First-principles data

C₁₁H₁₂N₄O₃S in No. 2 by r²SCAN+rVV10 → electron DOS effective mass 6.5 m0, effective density of states in the conduction band at 300 K 4.2e+20 cm⁻³, gap to the next-higher conduction band 0.02 eV, effective mass of holes 2.6 m0, m_h* (DOS) 2.5 m0, valence-band effective DOS at 300 K 9.9e+19 cm⁻³
LaCeO₂S in No. 156 by r²SCAN → electron DOS effective mass 2.7 m0, effective density of states in the conduction band at 300 K 1.1e+20 cm⁻³, spacing of the two lowest conduction bands in the spin channel of the CBM 0.34 eV, exchange splitting between the conduction band minima of the two spin channels 0.26 eV, effective mass of holes 48 m0, m_h* (DOS) 19 m0
Ca4Ta2O9 in P63/m by r²SCAN → electron DOS effective mass 2.1 m0, effective density of states in the conduction band at 300 K 7.8e+19 cm⁻³, gap to the next-higher conduction band 0.00 eV, effective mass of holes 5.2 m0, m_h* (DOS) 10 m0, valence-band effective DOS at 300 K 8.2e+20 cm⁻³
MnTe₂S₆ in No. 12 by r²SCAN+rVV10 → electron DOS effective mass 6.7 m0, effective density of states in the conduction band at 300 K 4.3e+20 cm⁻³, spacing of the two lowest conduction bands in the spin channel of the CBM 0.41 eV, effective mass of holes 0.40 m0, m_h* (DOS) 0.54 m0, valence-band effective DOS at 300 K 1e+19 cm⁻³
EuScGe2O7 in C2 by r²SCAN → electron DOS effective mass 10 m0, effective density of states in the conduction band at 300 K 8.3e+20 cm⁻³, spacing of the two lowest conduction bands in the spin channel of the CBM 3.71 eV, exchange splitting between the conduction band minima of the two spin channels 3.77 eV, effective mass of holes 7.0 m0, m_h* (DOS) 7.2 m0
RaTlBi in No. 156 by r²SCAN+rVV10 → electron DOS effective mass 1.5 m0, effective density of states in the conduction band at 300 K 4.8e+19 cm⁻³, gap to the next-higher conduction band 0.72 eV, effective mass of holes 0.42 m0, m_h* (DOS) 2.3 m0, valence-band effective DOS at 300 K 9e+19 cm⁻³
Bi₅Os₂O₁₂ in No. 12 by r²SCAN → electron DOS effective mass 12 m0, effective density of states in the conduction band at 300 K 1e+21 cm⁻³, spacing of the two lowest conduction bands in the spin channel of the CBM 0.34 eV, effective mass of holes 1.6 m0, m_h* (DOS) 2.4 m0, valence-band effective DOS at 300 K 9.2e+19 cm⁻³
Mn₂Fe(CN)₆ in No. 162 by r²SCAN → electron DOS effective mass 7.2 m0, effective density of states in the conduction band at 300 K 4.8e+20 cm⁻³, spacing of the two lowest conduction bands in the spin channel of the CBM 0.00 eV, effective mass of holes 3.1 m0, m_h* (DOS) 8.1 m0, valence-band effective DOS at 300 K 5.8e+20 cm⁻³
Na₂SiSe₄ in No. 12 by r²SCAN+rVV10 → electron DOS effective mass 0.78 m0, effective density of states in the conduction band at 300 K 1.7e+19 cm⁻³, gap to the next-higher conduction band 0.96 eV, effective mass of holes 0.95 m0, m_h* (DOS) 1.2 m0, valence-band effective DOS at 300 K 3.2e+19 cm⁻³
Hg₂TlF in No. 59 by r²SCAN+rVV10 → electron DOS effective mass 0.93 m0, effective density of states in the conduction band at 300 K 2.3e+19 cm⁻³, gap to the next-higher conduction band 0.00 eV, effective mass of holes 0.60 m0, m_h* (DOS) 2.1 m0, valence-band effective DOS at 300 K 7.6e+19 cm⁻³
Na₂MnGeS₄ in No. 82 by r²SCAN → electron DOS effective mass 2.8 m0, effective density of states in the conduction band at 300 K 1.2e+20 cm⁻³, spacing of the two lowest conduction bands in the spin channel of the CBM 0.43 eV, effective mass of holes 7.1 m0, m_h* (DOS) 7.3 m0, valence-band effective DOS at 300 K 5e+20 cm⁻³
TbDyCu₂O₄ in No. 164 by r²SCAN → electron DOS effective mass 1.8 m0, effective density of states in the conduction band at 300 K 6.1e+19 cm⁻³, gap to the next-higher conduction band 0.52 eV, effective mass of holes 3.4 m0, m_h* (DOS) 14 m0, valence-band effective DOS at 300 K 1.3e+21 cm⁻³
Cu2O(SeO4) in C2/m by r²SCAN → electron DOS effective mass 12 m0, effective density of states in the conduction band at 300 K 1e+21 cm⁻³, spacing of the two lowest conduction bands in the spin channel of the CBM 0.00 eV, effective mass of holes 15 m0, m_h* (DOS) 12 m0, valence-band effective DOS at 300 K 1.1e+21 cm⁻³
ZrVO₄F in No. 12 by r²SCAN → electron DOS effective mass 1.9 m0, effective density of states in the conduction band at 300 K 6.5e+19 cm⁻³, gap to the next-higher conduction band 0.26 eV, effective mass of holes 7.5 m0, m_h* (DOS) 12 m0, valence-band effective DOS at 300 K 1.1e+21 cm⁻³
FrGa₃ in No. 119 by r²SCAN → electron DOS effective mass 0.37 m0, effective density of states in the conduction band at 300 K 5.7e+18 cm⁻³, gap to the next-higher conduction band 0.69 eV, effective mass of holes 0.26 m0, m_h* (DOS) 1.2 m0, valence-band effective DOS at 300 K 3.4e+19 cm⁻³
MgCrO(PO₄) in No. 15 by r²SCAN+U → electron DOS effective mass 3.4 m0, effective density of states in the conduction band at 300 K 1.6e+20 cm⁻³, spacing of the two lowest conduction bands in the spin channel of the CBM 0.12 eV, effective mass of holes 5.3 m0, m_h* (DOS) 17 m0, valence-band effective DOS at 300 K 1.8e+21 cm⁻³
K₂VP₂S₇ in No. 12 by r²SCAN+rVV10 → electron DOS effective mass 8.3 m0, effective density of states in the conduction band at 300 K 6e+20 cm⁻³, spacing of the two lowest conduction bands in the spin channel of the CBM 1.09 eV, effective mass of holes 8.5 m0, m_h* (DOS) 6.5 m0, valence-band effective DOS at 300 K 4.1e+20 cm⁻³
Ba₂PI in No. 166 by r²SCAN+rVV10 → electron DOS effective mass 1.1 m0, effective density of states in the conduction band at 300 K 3e+19 cm⁻³, gap to the next-higher conduction band 1.86 eV, effective mass of holes 6.4 m0, m_h* (DOS) 11 m0, valence-band effective DOS at 300 K 9.2e+20 cm⁻³
CsLaSnBr6 in P312 by r²SCAN+rVV10 → electron DOS effective mass 12 m0, effective density of states in the conduction band at 300 K 1e+21 cm⁻³, gap to the next-higher conduction band 0.04 eV, effective mass of holes 5.1 m0, m_h* (DOS) 5.8 m0, valence-band effective DOS at 300 K 3.5e+20 cm⁻³
Ba₂CoNbO₆ in No. 139 by r²SCAN+U → electron DOS effective mass 8.2 m0, effective density of states in the conduction band at 300 K 5.8e+20 cm⁻³, spacing of the two lowest conduction bands in the spin channel of the CBM 0.00 eV, effective mass of holes 1.3 m0, m_h* (DOS) 1.9 m0, valence-band effective DOS at 300 K 6.6e+19 cm⁻³
Cs₅AgO₂Se in No. 123 by r²SCAN+rVV10 → electron DOS effective mass 2.1 m0, effective density of states in the conduction band at 300 K 7.7e+19 cm⁻³, gap to the next-higher conduction band 1.20 eV, effective mass of holes 1.9 m0, m_h* (DOS) 7.1 m0, valence-band effective DOS at 300 K 4.7e+20 cm⁻³
CsNaSb in No. 139 by r²SCAN+rVV10 → electron DOS effective mass 0.44 m0, effective density of states in the conduction band at 300 K 7.2e+18 cm⁻³, gap to the next-higher conduction band 0.68 eV, effective mass of holes 0.79 m0, m_h* (DOS) 1.6 m0, valence-band effective DOS at 300 K 5.1e+19 cm⁻³
Fr₂PtP₂ in No. 63 by r²SCAN+rVV10 → electron DOS effective mass 1.5 m0, effective density of states in the conduction band at 300 K 4.8e+19 cm⁻³, gap to the next-higher conduction band 0.41 eV, effective mass of holes 0.94 m0, m_h* (DOS) 3.2 m0, valence-band effective DOS at 300 K 1.4e+20 cm⁻³
MgInPuCl₆ in No. 163 by r²SCAN+rVV10 → electron DOS effective mass 13 m0, effective density of states in the conduction band at 300 K 1.2e+21 cm⁻³, spacing of the two lowest conduction bands in the spin channel of the CBM 0.00 eV, exchange splitting between the conduction band minima of the two spin channels 1.66 eV, m_h* (DOS) 22 m0, valence-band effective DOS at 300 K 2.6e+21 cm⁻³
AlV4Te8 in F-43m by r²SCAN+rVV10 → electron DOS effective mass 6.9 m0, effective density of states in the conduction band at 300 K 4.6e+20 cm⁻³, spacing of the two lowest conduction bands in the spin channel of the CBM 0.00 eV, exchange splitting between the conduction band minima of the two spin channels 0.03 eV, effective mass of holes 2.0 m0, m_h* (DOS) 1.3 m0
NdEr3S6 in P21/m by r²SCAN → electron DOS effective mass 0.80 m0, effective density of states in the conduction band at 300 K 1.8e+19 cm⁻³, gap to the next-higher conduction band 0.62 eV, effective mass of holes 0.73 m0, m_h* (DOS) 0.98 m0, valence-band effective DOS at 300 K 2.4e+19 cm⁻³
AlSn₄Se₆ in No. 1 by r²SCAN+rVV10 → electron DOS effective mass 0.53 m0, effective density of states in the conduction band at 300 K 9.7e+18 cm⁻³, gap to the next-higher conduction band 0.75 eV, effective mass of holes 0.58 m0, m_h* (DOS) 1.3 m0, valence-band effective DOS at 300 K 3.7e+19 cm⁻³
Y₂MgIrO₆ in No. 14 by r²SCAN → electron DOS effective mass 14 m0, effective density of states in the conduction band at 300 K 1.3e+21 cm⁻³, spacing of the two lowest conduction bands in the spin channel of the CBM 0.00 eV, effective mass of holes 5.1 m0, m_h* (DOS) 9.8 m0, valence-band effective DOS at 300 K 7.7e+20 cm⁻³
PrSF in No. 129 by r²SCAN → electron DOS effective mass 0.45 m0, effective density of states in the conduction band at 300 K 7.5e+18 cm⁻³, gap to the next-higher conduction band 1.50 eV, effective mass of holes 0.69 m0, m_h* (DOS) 2.1 m0, valence-band effective DOS at 300 K 7.4e+19 cm⁻³
SO₂F₂ in No. 92 by r²SCAN+rVV10 → electron DOS effective mass 0.71 m0, effective density of states in the conduction band at 300 K 1.5e+19 cm⁻³, gap to the next-higher conduction band 0.75 eV, effective mass of holes 49 m0, m_h* (DOS) 38 m0, valence-band effective DOS at 300 K 5.8e+21 cm⁻³
Mg2TeO5 in C2/c by r²SCAN → electron DOS effective mass 0.47 m0, effective density of states in the conduction band at 300 K 8e+18 cm⁻³, gap to the next-higher conduction band 1.85 eV, effective mass of holes 3.8 m0, m_h* (DOS) 7.8 m0, valence-band effective DOS at 300 K 5.5e+20 cm⁻³
Ba₂P₂S₆ in No. 14 by r²SCAN+rVV10 → electron DOS effective mass 4.0 m0, effective density of states in the conduction band at 300 K 2e+20 cm⁻³, gap to the next-higher conduction band 0.00 eV, effective mass of holes 2.3 m0, m_h* (DOS) 3.4 m0, valence-band effective DOS at 300 K 1.6e+20 cm⁻³